Calculated properties

rhombohedral BaNbP2 in R-3m, no. 166 was studied in RPA@r²SCAN, where its formation energy equals -0.9 eV per atom.
largely disordered Ni3Zr deposited on a-HfO2, with 2 O/nm² at the interface was studied in r²SCAN (remark: a learned potential made the glass), where its workfunction of the detached gate metal equals 3.879 eV and its rigid work of separation equals 3.406 J m⁻².
Within r²SCAN, triclinic KYHP3O10 in P-1, no. 2 is found to have a DOS effective mass md* of the conduction band of 0.54 m_0, an electron effective density of states (Nc) at room temperature of 1e+19 per cm³, a gap to the next-higher conduction band of 0.58 eV, a hole effective mass of 6.9 m_0, a density-of-states mass md* for holes of 5.5 m_0 and a NV (300 K) of 3.3e+20 per cm³.
tetragonal AuTaF6 in P42/mcm, no. 132 was studied in G0W0+BSE, where its binding energy Eb of the lowest-energy direct exciton equals 2.509 eV and its index of refraction at 589 nm (excitons included) equals 1.628.
tetragonal ScGaAl2N4 in P-42m, no. 111 (+1% biaxial strain in the (001) plane) was studied in PBEsol, where its strain energy per atom equals 1.333 meV per atom and its average in-plane stress (tensile positive) equals 1.871 GPa.
Au5Bi4 in I4/mmm was studied in r²SCAN, where its avg. Bader vol. (Au) equals 22.2 Å3 and its avg. Bader vol. (Bi) equals 25.4 Å3.
Within HSE06, rhombohedral ZnSe in R3m, no. 160 (+1% biaxial strain in the (0001) plane) is found to have a lattice strain perpendicular to the (0001) planes of -0.592 %.
triclinic KAlAs2O7 in P-1, no. 2 (at 300 K) was studied in r²SCAN, where its third-order force as a percentage of the second-order force for classical thermal displacements equals 14, its percent of heat-carrying phonon scattering due to four-phonon processes equals 16 and its Wigner coherence term as a percentage of total κL equals 23.
monoclinic CaAuO2 in C2/m, no. 12 was studied in r²SCAN, where its hull distance equals 84 meV per atom, its cohesive energy equals 4.51 eV per atom, its mass per unit volume equals 7.95 g cm⁻³ and its energy of formation including the spin-orbit interaction equals -1.717 eV per atom.
cubic ZrFeRhTl in F-43m, no. 216 was studied in LDA, where its computed energy gap equals 0.0 eV.
rhombohedral Sb3As2 in R-3m, no. 166 was studied in r²SCAN+rVV10, where its reflectivity (450 nm) equals 92 %, its reflectivity (550 nm) equals 93 %, its reflectivity (633 nm) equals 93 % and its reflectivity (650 nm) equals 93 %.
trigonal LaYAu2Si2 in P-3m1, no. 164 was studied in r²SCAN, where its ε′(633 nm) equals -3.2 and its dielectric loss factor ε″ at 633 nm wavelength equals 15.
Within r²SCAN, Ti2Pd2In in P42/mnm is found to have a reflectivity (450 nm) of 53 %, a reflectivity (550 nm) of 60 %, a reflectivity (633 nm) of 61 % and a reflectivity (650 nm) of 61 %.
Holes in Pb2AuI7 in P-1 was studied in r²SCAN+SOC (remark: The undoped crystal's own electrons and holes change the coefficient by 10 μV/K or more up to 10¹⁸ per cm³ at 600 K and up to 10¹⁹ at 900 K, and the second set's often at heavier doping and lower temperature too. Those values, of which some even have their sign reversed, hang on the gap, and on giving electrons and holes the same relaxation time. r2SCAN usually makes a gap too narrow. HSE06 gives these bands a gap of 1.29 eV), where its maximum PF/τ at room temperature equals 9.8 ×10¹⁰ W/(m K² s), its maximum PF/τ at 600 K equals 20 ×10¹⁰ W/(m K² s) and its maximum PF/τ at 900 K equals 24 ×10¹⁰ W/(m K² s).
Holes in cubic MgS2 in Pa-3, no. 205 was studied in r²SCAN+SOC, where its thermoelectric power (TEP) at 900 K with doping of 1e+18 per cubic centimetre equals 768 μV/K, its thermoelectric power (TEP) at 900 K with doping of 1e+19 per cubic centimetre equals 570 μV/K, its thermoelectric power (TEP) at 900 K with doping of 1e+20 per cubic centimetre equals 372 μV/K and its thermoelectric power (TEP) at 900 K with doping of 1e+21 per cubic centimetre equals 178 μV/K.
Within vdW-DF-cx, orthorhombic Cd5Ir6Al in Immm, no. 71 is found to have an electronic DOS in a window of about ±0.4 eV centered on the Fermi energy of 0.863 states/eV per atom.